Li2NiCr3O8 in R-3m by r²SCAN+U → volume of the unit cell (hexagonal axes, Z = 3) 413.7 Å³
Cs2HgSe2 in No. 139 by PBEsol → volume of the unit cell 462.3 Å³, number of formula units Z 2, volume per atom 46.23 Å³
Br2Cl4CsNbRb in No. 119 by r2SCAN → volume of the unit cell (18 atoms) 562.9 Å³, volume per atom 31.27 Å³
HfO5W in No. 6 by PET-OMat-S (machine-learned potential) → volume of the unit cell (7 atoms) 99.98 Å³